r2SCAN gives Al4C2SeS (space group R3m, rhombohedral) a unit cell volume (hexagonal axes, 24 atoms) of 395.8 Å³ and a volume per atom of 16.49 Å³.
PET-OMat-S (machine-learned potential) predicts that Hf2Si3C3Sn2 (space group R3m) has a unit cell volume (hexagonal axes, Z = 3) of 495.8 Å³.
PET-OMat-S (machine-learned potential) predicts that chalcopyrite ZnGeAs2 (space group I-42d) has a unit cell volume of 376.8 Å³ and a number of atoms in the cell of 16.
r2SCAN predicts that Ce2Zn3Ge6 (space group Cmcm, orthorhombic) has a unit cell volume (Z = 4) of 876.5 Å³.